Computed values

formula & space group & method & result \\
\hline
Ti2IrNi3 & R-3m & SOGGA11 & cell volume V (hexagonal axes, Z = 3) 250.5 Å³ \\
CdGeO3 ilmenite & R-3 & optB86b-vdW & cell volume V (hexagonal axes) 345.3 Å³; number of formula units Z 6 \\
Co3Pt2NiSi3 & P3m1 & PBEsol & cell volume V (9 atoms) 116.8 Å³ \\
Fe3In2F15 & P4/mmm & r²SCAN+U & cell volume V (Z = 1) 315.2 Å³ \\
CuTe & P63/mmc & r²SCAN+D3(BJ) & cell volume V (Z = 2) 80.15 Å³; volume per atom 20.04 Å³ \\
ZrPt2S2Se4 & P3m1 & HSE06+D3(BJ) & cell volume V (9 atoms) 180.0 Å³; volume per atom 20.00 Å³ \\
Ac4N2TeSeI2 & Cm & r²SCAN+D3(BJ) & cell volume V (20 atoms) 658.4 Å³ \\
Al5InN5As & Cm & PBEsol & cell volume V 304.5 Å³; number of atoms in the cell 24; volume per atom 12.69 Å³ \\
InRhTiO5 & Cc & r2SCAN & cell volume V (Z = 4) 369.0 Å³ \\
half-Heusler NbIrGe & - & LDA & cell volume V (Z = 4) 206.5 Å³ \\
Ag & - & PET-OMat-S (machine-learned potential) & cell volume V 71.46 Å³; number of atoms in the cell 4; volume per atom 17.87 Å³ \\
Ti8O5N3F8 & Pmmm & r2SCAN & cell volume V (24 atoms) 256.6 Å³; volume per atom 10.69 Å³ \\
Ti3Cu4 & I4/mmm & HSE06 & cell volume V (14 atoms) 194.4 Å³ \\
CoVO3 & P-1 & r²SCAN+U & cell volume V 100.6 Å³; number of atoms in the cell 10 \\
Li2FeCrO4 & P-1 & r²SCAN+U & cell volume V 214.1 Å³; number of formula units Z 3; volume per atom 8.920 Å³ \\
C16H15ClN2OS & P-1 & r²SCAN+rVV10 & cell volume V (72 atoms) 751.0 Å³; volume per atom 10.43 Å³ \\
La6As3PSe2 & C2/m & r2SCAN & cell volume V 696.6 Å³; number of formula units Z 2 \\
CdZnS2 & P-4m2 & MS2 & cell volume V 88.91 Å³; number of formula units Z 1 \\
Hf3Ru4Al & R-3m & r2SCAN & cell volume V (hexagonal axes) 383.6 Å³; number of atoms in the cell 24 \\
MgZn2CdO4 & Pm & PBEsol & cell volume V 103.0 Å³; number of formula units Z 1; volume per atom 12.87 Å³ \\
Hg7Sn & Fm-3m & HSE12 & cell volume V (32 atoms) 806.4 Å³; volume per atom 25.20 Å³ \\
Nb4GaC2 & Cmcm & PBEsol & cell volume V (28 atoms) 382.5 Å³ \\
Cs2NaTaSe4 & I-42m & LDA+SOC & cell volume V (16 atoms) 510.6 Å³ \\
ordered Mg0.125Cd0.875O & P3m1 & SevenNet-0 (machine-learned potential) & cell volume V 263.0 Å³; number of atoms in the cell 16; volume per atom 16.44 Å³ \\